Computed values

At the hybrid DFT (HSE06) level, monoclinic SnBiTlS3 in P21/m, #11 shows a calculated monolayer energy gap of 1.77 eV.